Simulation summary

Formula  Space group  System  Functional  Lowest optical phonon frequency at Γ (imaginary shown as negative) [1/cm]
monoclinic Zn2HgCdSe4  No. 8  uniaxial ε_[100] = +2%, ε⊥ = 0  PET-MAD-S 1.6+D3(BJ) (machine-learned potential)  26.42
tetragonal ordered HgS0.8Te0.2  No. 82  -  r²SCAN  21.08